Calculated properties

| crystal | space group | theory | one-shot GW band gap [eV] |
|---|---|---|---|
| defect chalcopyrite zinc gallium sulfide | - | G0W0 from r²SCAN | 4.02 |
| KPb5GaO12 | C2/m | G0W0 from r²SCAN | 1.85 |
| MgNiIn4Al4F30 | P-1 | G0W0 from r²SCAN | 5.48 |